Simulation summary

According to HSE06+SOC, an Al0.3125Ga0.6875As0.5625P0.4375/Al0.5625In0.4375P heterostructure (substrate: GaAs(001)) has a ΔE_v (Al0.3125Ga0.6875As0.5625P0.4375 relative to Al0.5625In0.4375P) of 0.499 eV, a calculated bandgap of Al0.3125Ga0.6875As0.5625P0.4375 of 1.852 eV and a calculated bandgap of Al0.5625In0.4375P of 2.177 eV.
According to a dielectric-dependent hybrid+SOC, a strontium zirconate/La0.5Bi0.5In0.25Lu0.75O3 heterostructure (substrate: SrZrO3(001)) has a ΔE_v (SrZrO3 relative to La0.5Bi0.5In0.25Lu0.75O3) of -1.10 eV, a calculated bandgap of SrZrO3 of 5.93 eV and a calculated bandgap of La0.5Bi0.5In0.25Lu0.75O3 of 4.02 eV.
According to a dielectric-dependent hybrid+SOC, a SrTi0.25Sn0.75O3/SrTi0.75Zr0.25O3 heterostructure (substrate: KNbO3(001)) has a ΔE_v (SrTi0.25Sn0.75O3 relative to SrTi0.75Zr0.25O3) of -0.554 eV, a calculated bandgap of SrTi0.25Sn0.75O3 of 5.22 eV and a calculated bandgap of SrTi0.75Zr0.25O3 of 3.67 eV.
According to HSE06+SOC, a Ga0.5625Al0.4375N/Al0.9375In0.0625N heterostructure (substrate: AlN(0001)) (remark: this method failed a lab check: barrier for holes) has a ΔE_v (Ga0.5625Al0.4375N relative to Al0.9375In0.0625N) of 0.278 eV.